Calculations on n-type carriers in ordered Cd0.75Zn0.25Te [P-43m] with r²SCAN+SOC yield a peak thermoelectric power factor per relaxation time at 300 K of 1.2 ×10¹⁰ W/(m K² s), a peak thermoelectric power factor per relaxation time at 600 K of 3.3 ×10¹⁰ W/(m K² s) and a peak thermoelectric power factor per relaxation time at 900 K of 5.9 ×10¹⁰ W/(m K² s). Calculations on PbCu2S3 [Cmc21] with r²SCAN yield a mean atomic volume of 21.2 A^3/atom.